Simulation summary

| compound | space group | functional | remark | result |
|---|---|---|---|---|
| CdCu2O4Sn | P-3m1 | DFT-PBEsol | - | unit-cell volume (Z = 1) 115.8 Å³; volume per atom 14.47 Å³ |
| Ca7NbO32Sn16 | Cm | DFT (r2SCAN) | - | unit-cell volume (Z = 2) 1706 Å³ |
| As2S2Ta | R-3m | r²SCAN+rVV10 | - | unit-cell volume (hexagonal axes) 324.8 Å³; number of formula units Z 3 |
| F9Mn2Rb3 | C2 | r²SCAN+U+rVV10 | - | unit-cell volume 441.3 Å³; number of atoms in the cell 28 |
| KSnSb | P63mc | DFT (r2SCAN) | - | unit-cell volume 221.2 Å³; number of atoms in the cell 6 |
| Li2S2SiTe2Zn | C2 | B3LYP | - | unit-cell volume (Z = 2) 391.4 Å³ |
| WMo2 | P-3m1 | PET-MAD-S 1.6 (machine-learned potential) | - | unit-cell volume (Z = 1) 47.65 Å³ |
| Sr3TiGeO7 | I4mm | rigid-ion Morse (force field) | - | unit-cell volume (24 atoms) 305.9 Å³ |
| In2GaAuO6 | P-1 | r²SCAN0+SOC | - | unit-cell volume 112.5 Å³; number of atoms in the cell 10 |
| SbSeY | P4/nmm | DFT (r2SCAN) | - | unit-cell volume (Z = 2) 152.5 Å³ |
| BaS4Y2 | Pnma | DFT (r2SCAN) | - | unit-cell volume (28 atoms) 723.2 Å³ |
| Hf5Nb2N7 | C2/m | DFT (r2SCAN) | - | unit-cell volume (28 atoms) 319.5 Å³ |
| Ca6N2Sb2SiSr3 | P-3m1 | r²SCAN+rVV10 | - | unit-cell volume (Z = 1) 369.3 Å³ |
| Mo8Ta | I4/mmm | EAM (force field) | - | unit-cell volume (Z = 2) 284.9 Å³ |
| Sc4Ta2Ga3C3 | C2/c | DFT (r2SCAN) | - | unit-cell volume (Z = 4) 760.8 Å³; volume per atom 15.85 Å³ |
| LaO4YZn | I4mm | DFT-PBE | - | unit-cell volume 188.2 Å³; number of formula units Z 2 |
| anticotunnite Li2O | - | PET-MAD-S 1.6+D3(BJ) (machine-learned potential) | - | unit-cell volume (12 atoms) 87.22 Å³; volume per atom 7.269 Å³ |
| HfP4Ti2 | Immm | DFT (r2SCAN) | - | unit-cell volume 218.0 Å³; number of formula units Z 2; volume per atom 15.57 Å³ |
| AgHgSbSnSr2 | P3m1 | r²SCAN+rVV10 | - | unit-cell volume (Z = 1) 173.6 Å³ |
| MoNa2O4 | Cmcm | DFT (r2SCAN) | - | unit-cell volume 415.8 Å³; number of formula units Z 4 |
| CGeMoSn | P-4m2 | hybrid DFT (HSE06) | - | unit-cell volume (Z = 2) 150.3 Å³; volume per atom 18.78 Å³ |
| ordered ZnS0.75Se0.25 | Cm | DFT (r2SCAN) | - | unit-cell volume (16 atoms) 325.0 Å³ |
| Ba3O2S7Sc2Zr | C2/m | DFT-PBEsol | - | unit-cell volume 650.2 Å³; number of atoms in the cell 30 |
| MnRh2Ti | P4/mmm | DFT (r2SCAN) | not the ground state; doubtful: it relaxed to a cell whose proportions differ from the given one's by over 8% | unit-cell volume 57.96 Å³; number of atoms in the cell 4 |
| As2Ni2Yb | Fmmm | GAM | - | unit-cell volume (20 atoms) 323.6 Å³ |
| SrCuZnGa2 | I-4m2 | rVV10 | - | unit-cell volume (10 atoms) 204.9 Å³; volume per atom 20.49 Å³ |
| PtSe | P42/mmc | DFT-PBEsol | - | unit-cell volume 85.25 Å³; number of atoms in the cell 4 |
| KLaTe4Th2 | R-3m | DFT (r2SCAN) | - | unit-cell volume (hexagonal axes) 835.0 Å³; number of atoms in the cell 24 |
| β-cristobalite O2Si | I-42d | hybrid DFT (HSE06) | - | unit-cell volume 184.4 Å³; number of atoms in the cell 12 |
| Ba3O8Sn2Sr | Cm | DFT-PBEsol | - | unit-cell volume (28 atoms) 444.8 Å³ |
| BaS2Sn | P21/c | PBE0 | - | unit-cell volume 473.1 Å³; number of atoms in the cell 16; volume per atom 29.57 Å³ |
| Ba2MgO3 | C2/c | MACE-MPA-0 (machine-learned potential) | - | unit-cell volume 888.9 Å³; number of atoms in the cell 48 |